compound & symmetry & functional & remark & formation energy [eV atom⁻¹] & observed \\
\hline
tetragonal Rb$_{5}$NaO$_{2}$Te & P4/mmm, no. 123 & LAK & doubtful: it includes the strain energy of another functional's geometry & -1.17 & - \\
trigonal LiSrAlSb$_{2}$ & P3m1, no. 156 & r²SCAN+rVV10 & - & -0.76 & - \\
NaBeCrS3 & Cmcm & r²SCAN & - & -1.18 & - \\
orthorhombic osmium(IV) chloride & Cmmm, no. 65 & r²SCAN+rVV10 & - & -0.68 & OsCl4 (phase not stated): formation enthalpy -255 kJ/mol (298 K) \\
cubic gadolinium mononitride & Fm$\bar{3}$m, no. 225 & r²SCAN & - & -1.78 & formation enthalpy -1.72 eV/atom (rock salt) \\
monoclinic C$_{12}$H$_{15}$N$_{3}$O$_{7}$S & P2$_{1}$, no. 4 & r²SCAN+rVV10 & - & -0.48 & - \\
tetragonal CuNiBi$_{2}$In$_{8}$ & I4/mmm, no. 139 & GGA-PBEsol & - & 0.00 & - \\
monoclinic Bi$_{3}$O$_{4}$Cl & C2/c, no. 15 & GGA-PBEsol & - & -1.27 & - \\
orthorhombic Ba$_{2}$(AsO$_{4}$)F & Pbcm, no. 57 & r²SCAN & - & -2.82 & - \\
C50H56F4N4O2 & P-1 & HSE06+D3(BJ) & doubtful: the cell isn't fully relaxed & -0.14 & - \\
Sr8La3Ru3O21 & P1 & r²SCAN & - & -2.60 & - \\
orthorhombic V$_{4}$CrMo$_{5}$ & Amm2, no. 38 & LDA & doubtful: it includes the strain energy of another functional's geometry & -0.08 & - \\
monoclinic CaCu$_{2}$F$_{6}$ & C2/m, no. 12 & r²SCAN & - & -2.60 & - \\
tetragonal Sr$_{2}$Pd$_{3}$PtSi$_{4}$ & P$\bar{4}$m2, no. 115 & r²SCAN & - & -0.79 & - \\
Al3B2P5 & Imm2 & WC & doubtful: it includes the strain energy of another functional's geometry & -0.36 & - \\
monoclinic ordered Hf$_{0.25}$Zr$_{0.75}$O$_{2}$ & Pm, no. 6 & r²SCAN+D3(BJ) & doubtful: it includes the strain energy of another functional's geometry & -3.72 & - \\
Sr2Zn3Al5 & Ibam & r²SCAN & - & -0.30 & - \\
orthorhombic Sr$_{3}$Mo$_{2}$N$_{6}$ & Imm2, no. 44 & r²SCAN & - & -0.97 & - \\
tetragonal HfZr$_{3}$W$_{4}$N$_{4}$ & I4mm, no. 107 & MACE-MPA-0 (machine-learned potential) & - & -1.07 & - \\
orthorhombic nickel monoboride & Cmcm, no. 63 & r²SCANh & - & -0.25 & formation enthalpy -46.4 kJ/mol, or -0.24 eV/atom (orthorhombic, 298 K) \\
orthorhombic MgNiRh & Imma, no. 74 & r²SCAN & - & -0.25 & - \\
Ba3SiBr2 & Immm & r²SCAN+rVV10 & - & -1.52 & - \\
triclinic CuC$_{6}$O$_{6}$S$_{2}$F$_{4}$·6H$_{2}$O & P$\bar{1}$, no. 2 & r²SCAN+rVV10 & - & -1.00 & - \\
orthorhombic Al$_{2}$GeSb$_{2}$ & Pmm2, no. 25 & r²SCAN+rVV10 & - & -0.16 & - \\